According to r2SCAN with the coupling to phonons, tetragonal NaPd2H2 in I4/mmm, #139 has a Sommerfeld coefficient γ in r2SCAN of 3.68 mJ/(mol K²).